V6GeAs (space group Pm-3)
functional: isotropic Eliashberg theory in r2SCAN
T_c (iso. Eliashberg, r2SCAN): 13.9 K